Computed values

SrGa₄O₇ (space group C2/c, monoclinic)
functional: r²SCAN+D3(BJ)-ATM
calculated direct band gap: 3.238 eV

Sr₂Sc₂Se₅ (space group Ima2, orthorhombic)
functional: GW (G₀W₀@r²SCAN)
calculated band-gap energy: 2.80 eV

CaRuBi2O8 (space group P2/m), neutral O vacancy (site 1 of 3), 24-atom cell, from the pure elements
functional: HSE06
remark: doubtful: it includes the strain energy of another functional's geometry
E_form: 0.42 eV

Rb2KTlF4 (space group P2/m)
functional: r²SCAN
6p orbital population per Tl atom (occupied states): 0.5
VBM-referenced center of mass of the occupied Tl 6p partial DOS: -2.44 eV
2p orbital population per F atom (occupied states): 5.8
VBM-referenced center of mass of the occupied F 2p partial DOS: -1.98 eV

diamond cubic Si (space group Fd-3m), Al on Si's site next to Sn on Si's site
functional: HSE06
total spin moment for q = -1: 0 μB

magnesium tantalate (space group Pbcn, orthorhombic), antisite tantalum on the magnesium sublattice
functional: DD-RSH-CAM
(-2/-3) CTL above the VBM: 6.25 eV
(-2/-3) CTL below the CBM: 0.88 eV

ZrAuZnSn (space group Pmmm, orthorhombic), (010) surface plane, a half layer of AuSn termination above ZrZn
functional: r²SCAN
isotropic part of the surface stress tensor (positive for tension): 1.3 N/m

ruthenium, -1.5% uniaxial strain parallel to [0001]
functional: N12
remark: doubtful
E(ε) − E(0): 5.251 meV/atom